First-principles data

compound  space group  system  method  result
orthorhombic CoCuPt$_{2}$  Pmmm  -  SevenNet-0 (machine-learned potential)  frequency of the lowest Γ-point optical mode (negative values denote imaginary frequencies) 67.27 cm⁻¹
tetragonal MoO$_{8}$SiY$_{2}$  I-4  -  r²SCAN  frequency of the lowest Γ-point optical mode (negative values denote imaginary frequencies) 91.43 cm⁻¹
tetragonal CaLa$_{2}$Zn  P4/mmm  under biaxial strain of +1.6% in the (100) plane  PET-OMat-S (machine-learned potential)  frequency of the lowest Γ-point optical mode (negative values denote imaginary frequencies) 70.38 cm⁻¹
triclinic Lu$_{5}$O$_{12}$ScW  P1  cell parameters taken from YLu$_{5}$WO$_{12}$  r²SCAN  frequency of the lowest Γ-point optical mode (negative values denote imaginary frequencies) 79.07 cm⁻¹; mean electronic dielectric constant ε$_{∞}$ 4.413; long-wavelength refractive index n$_{∞}$ averaged over polarisation directions 2.101
triclinic AlCdGaSSe$_{3}$  P1  under biaxial strain of +2% in the (001) plane  r²SCAN  frequency of the lowest Γ-point optical mode (negative values denote imaginary frequencies) 65.86 cm⁻¹
orthorhombic Ba$_{2}$CaS$_{3}$  Immm  -  PET-OMAD-S (machine-learned potential)  frequency of the lowest Γ-point optical mode (negative values denote imaginary frequencies) 64.90 cm⁻¹
monoclinic BaCaSe$_{4}$Sr$_{2}$  P2/m  -1% strain applied along the [100] axis  PET-OMAD-S+D3(BJ) (machine-learned potential)  frequency of the lowest Γ-point optical mode (negative values denote imaginary frequencies) 60.17 cm⁻¹
orthorhombic AgC$_{2}$N$_{3}$  Pnma  under biaxial strain of +2% in the (001) plane  GGA-PBEsol  frequency of the lowest Γ-point optical mode (negative values denote imaginary frequencies) -30.62 cm⁻¹; mean electronic dielectric constant ε$_{∞}$ 3.604; long-wavelength refractive index n$_{∞}$ averaged over polarisation directions 1.899